Calculated properties

DFT (r2SCAN) predicts that tetragonal Er₂Ti₃Si₄ (P4₁2₁2) has a net moment without 4f moments of 1.23 μB per formula unit, a magnetisation without 4f moments of 0.091 T and a spin polarisation at Fermi level percent without 4f moments of -4.